TaPt8Zn2 (C2/m)
functional: r²SCAN
formation energy relative to the convex hull: 89 meV per atom
energy of cohesion: 5.62 eV atom⁻¹
total DOS at the Fermi energy: 0.70 per eV per atom
bare linear specific-heat coefficient γ_b: 18.1 mJ/(mol K²)
ρ: 18.68 g/cm³
SOC-corrected formation energy: -0.483 eV atom⁻¹

Ta4TiVN6 (P-6)
functional: PBEsol+DMFT
γ: 5.88 mJ/(mol K²)

Y10Sn4C3 (I4/mmm)
functional: r²SCAN
formation energy relative to the convex hull: 0.0 meV per atom
energy of cohesion: 5.34 eV atom⁻¹
total DOS at the Fermi energy: 0.37 per eV per atom
bare linear specific-heat coefficient γ_b: 14.8 mJ/(mol K²)
ρ: 5.58 g/cm³
SOC-corrected formation energy: -0.806 eV atom⁻¹

LaZn9Ga3 (C2/m)
functional: r²SCAN
formation energy relative to the convex hull: 85 meV per atom
energy of cohesion: 2.15 eV atom⁻¹
total DOS at the Fermi energy: 0.24 per eV per atom
bare linear specific-heat coefficient γ_b: 7.4 mJ/(mol K²)
ρ: 7.25 g/cm³

CuPtTe4 (P2/m)
functional: r2SCAN+rVV10
formation energy relative to the convex hull: 76 meV per atom
energy of cohesion: 3.54 eV atom⁻¹
total DOS at the Fermi energy: 0.53 per eV per atom
bare linear specific-heat coefficient γ_b: 7.44 mJ/(mol K²)
ρ: 8.21 g/cm³
SOC-corrected formation energy: -0.152 eV atom⁻¹

Sc2Ti4Ge3C3 (C2/c)
functional: r²SCAN
formation energy relative to the convex hull: 77 meV per atom
energy of cohesion: 5.97 eV atom⁻¹
total DOS at the Fermi energy: 0.36 per eV per atom
bare linear specific-heat coefficient γ_b: 10.2 mJ/(mol K²)
ρ: 5.20 g/cm³

Ca2LaZn4 (Immm)
functional: r²SCAN
formation energy relative to the convex hull: 18 meV per atom
energy of cohesion: 2.30 eV atom⁻¹
total DOS at the Fermi energy: 0.74 per eV per atom
bare linear specific-heat coefficient γ_b: 12.11 mJ/(mol K²)
ρ: 4.59 g/cm³

AlGe (P-1)
functional: r²SCAN
formation energy relative to the convex hull: 51 meV per atom
energy of cohesion: 3.68 eV atom⁻¹
total DOS at the Fermi energy: 0.02 per eV per atom
bare linear specific-heat coefficient γ_b: 0.10 mJ/(mol K²)
ρ: 3.91 g/cm³

Fe2MnAl (P4/mmm)
functional: r²SCAN
formation energy relative to the convex hull: 37 meV per atom
energy of cohesion: 4.19 eV atom⁻¹
total DOS at the Fermi energy: 0.59 per eV per atom
bare linear specific-heat coefficient γ_b: 5.56 mJ/(mol K²)
ρ: 6.37 g/cm³

CaMgRh2O5 (P2/m)
functional: PET-MAD, harmonic, at constant volume, on a structure that the potential relaxed and DFT didn't
harmonic phonon heat capacity at 298 K calculated with a machine-learned potential: 168.3 J/(mol K)

Rb2IrF6 (P-3m1)
functional: r²SCAN
vibrational entropy at 50 K: 45.0 J/(mol K)
vibrational entropy at 100 K: 112.5 J/(mol K)
vibrational entropy at 200 K: 216.9 J/(mol K)
vibrational entropy at 298 K: 291.6 J/(mol K)
vibrational entropy at 600 K: 437.4 J/(mol K)
vibrational entropy at 1000 K: 549.9 J/(mol K)

Ti5Rh6Ga (Immm)
functional: r²SCAN
formation energy relative to the convex hull: 20 meV per atom
energy of cohesion: 5.75 eV atom⁻¹
total DOS at the Fermi energy: 0.66 per eV per atom
bare linear specific-heat coefficient γ_b: 18.6 mJ/(mol K²)
ρ: 8.84 g/cm³